First-principles data

Task: estimate the r2SCAN+rVV10 result for rhombohedral Bi2HgNa4 (space group R-3m, rhombohedral).
Answer: hole effective mass in the ab plane 0.73 m_0 and effective hole mass along the crystallographic c axis 1.1 m_0

Task: estimate the r2SCAN+rVV10 result for triclinic C10H10N4O2 (space group P-1, triclinic).
Answer: m_h* at 10° from [1−1−1] 5.7 m_0 and m_h* at 19° from [111] 9.8 m_0